{"formula": "Ba2CuF6", "sg": "I4/mmm, No. 139", "xc": "SevenNet-0 (machine-learned potential)", "conventional cell volume (Z = 2) [Å³]": 282.6}
{"formula": "SrHg", "sg": "Pm-3m, No. 221", "xc": "MACE-MPA-0 (machine-learned potential)", "unit cell volume [Å³]": 65.57, "number of formula units Z": 1}
{"formula": "Mg2Nb2IBr7", "sg": "Cm, No. 8", "xc": "r²SCAN+D3(BJ)", "unit cell volume [Å³]": 640.7, "number of formula units Z": 2, "volume per atom [Å³]": 26.70}
{"formula": "ScB3N4", "sg": "Pmm2", "xc": "rev-vdW-DF2", "volume of the conventional unit cell [Å³]": 84.92, "number of atoms in the cell": 8}
{"formula": "tricalcium disilicate", "sg": "Ima2, No. 46", "xc": "r²SCAN", "volume of the conventional unit cell [Å³]": 1278, "number of formula units Z": 8, "volume per atom [Å³]": 13.31}
{"formula": "L12 Ni3Sn", "xc": "PET-MAD-S 1.6 (machine-learned potential)", "cell volume V (4 atoms) [Å³]": 50.22}
{"formula": "InAl3Sb4", "sg": "I-42m", "xc": "LDA", "volume of the unit cell (16 atoms) [Å³]": 477.4, "volume per atom [Å³]": 29.84}
{"formula": "Ba3Ge4", "sg": "Immm", "xc": "r²SCAN+rVV10", "unit cell volume [Å³]": 421.5, "number of formula units Z": 2, "volume per atom [Å³]": 30.11}
{"formula": "MgHg3S4", "sg": "P3m1, No. 156", "xc": "PBEsol", "volume of the unit cell [Å³]": 197.3, "number of formula units Z": 1, "volume per atom [Å³]": 24.66}
{"formula": "BaCu(SeO3)2", "sg": "P2_1/c, No. 14", "xc": "r²SCAN", "volume of the unit cell [Å³]": 626.0, "number of atoms in the cell": 40}
{"formula": "ScHfRuCo", "sg": "F-43m", "xc": "r²SCAN+rVV10", "conventional cell volume (16 atoms) [Å³]": 251.8}
{"formula": "HfNbAg", "sg": "I4mm, No. 107", "xc": "MACE-MPA-0 (machine-learned potential)", "volume of the unit cell [Å³]": 116.3, "number of atoms in the cell": 6}